First-principles data

Cd<sub>3</sub>ZnTe<sub>4</sub> (No. 215) by r2SCAN+rVV10 → energy above hull 8 meV/atom, cohesive energy 2.47 eV/atom, density 5.77 g/cm³, formation energy with spin-orbit coupling -0.505 eV/atom
MgCN<sub>2</sub> (No. 166), uniaxial strain ∥ [0001]: -3%, transverse dimensions constant by r²SCAN → calculated smallest direct gap 5.117 eV
C<sub>5</sub>H<sub>7</sub>AgO<sub>2</sub> (No. 14) by r2SCAN+rVV10 shifted to the HSE06 gap → refractive index at 589 nm (at 8° from a) 1.74, refractive index at 589 nm (along b) 1.85, refractive index at 589 nm (nearly perpendicular to the ab plane) 1.94
Ba<sub>2</sub>PdAuP<sub>2</sub> (No. 187) by HSE06 → elastic constant C44 30.39 GPa, Poisson's ratio (Hill average) 0.294, longitudinal speed of sound in a polycrystal 3.945 km/s, transverse speed of sound in a polycrystal 2.132 km/s, elastic Debye temperature 242.3 K
Ca<sub>2</sub>SnO<sub>4</sub> (No. 61) by r²SCAN → formation energy -2.69 eV per atom
Mn<sub>7</sub>O<sub>12</sub> (No. 204) by r2SCAN+U → formation energy -1.89 eV per atom
Ti<sub>3</sub>Tc<sub>2</sub>Ag (No. 123) by r²SCAN → states at the Fermi level per eV per atom of its element (Ti 3d) 0.86, states at the Fermi level per eV per atom of its element (Tc 4d) 0.28, states at the Fermi level per eV per atom of its element (Ag 4d) 0.13
I4/m Ba2CaWO6(112) on F-43m BAs(110) by r2SCAN+rVV10 → work of separation 1.70 J/m², shortest distance across 1.39 Å, interface dipole -2.11 eV
CaPt<sub>3</sub>P (No. 129), (100) slab by r²SCAN → surface energy 1.16 J/m²
MgCuAl (No. 107), in the unit cell of MgZnAl by GGA-PBEsol → density of states within about 0.2 eV of the Fermi level 0.350 states/eV per atom, Drude plasma energy (mean over directions) 7.916 eV, Drude plasma energy (in the basal plane) 7.851 eV, Drude plasma energy (along c) 8.046 eV, resistivity times mean free path, ρλ (mean over directions) 8.871 10⁻¹⁶ Ω m², resistivity times mean free path, ρλ (in the basal plane) 8.997 10⁻¹⁶ Ω m²
Sr3Ca5Te8 (R-3m) by r2SCAN+rVV10 and r2SCAN → strongest infrared line 159 cm-1, strongest infrared line's intensity 1049 km/mol, total infrared intensity 3613 km/mol, highest polar longitudinal frequency 219 cm-1
amorphous S-Sb (27 at.% Sb, balance S) by r2SCAN+rVV10 (remark: a learned potential made the glass) → harmonic heat capacity (100 K) 0.259 J/(g K), harmonic heat capacity (150 K) 0.326 J/(g K), harmonic heat capacity (200 K) 0.365 J/(g K), harmonic heat capacity (250 K) 0.388 J/(g K), harmonic heat capacity (300 K) 0.403 J/(g K), harmonic heat capacity (400 K) 0.419 J/(g K)